DFT results

PW91 gives zinc-blende Sn0.5Ge0.5 a cell volume V (8 atoms) of 241.2 Å³.

SevenNet-0 (machine-learned potential) gives Sb3Ga2P2As3 (Cm) (remark: doubtful: it relaxed to a cell whose proportions differ from the given one's by over 8%) a cell volume V of 537.6 Å³ and a number of formula units Z of 2.

r2SCAN predicts that K2Ag2SnTe4 (Ibam) has a cell volume V (Z = 4) of 1242 Å³.

HSE06 predicts that Cs2Cd2InAlTe6 (C2) has a cell volume V of 3861 Å³, a number of formula units Z of 8 and a volume per atom of 40.22 Å³.

PBEsol predicts that CuAl5 (P2/m) has a cell volume V (6 atoms) of 91.64 Å³ and a volume per atom of 15.27 Å³.

HSE12+SOC gives nickel disilicide (Fm-3m) a cell volume V (12 atoms) of 154.4 Å³.

HSE06 predicts that TiVSn2O8 (Immm) has a cell volume V of 263.7 Å³, a number of atoms in the cell of 24 and a volume per atom of 10.99 Å³.

r2SCAN gives BaPtBiO6 (P-31m) a cell volume V of 294.5 Å³ and a number of atoms in the cell of 18.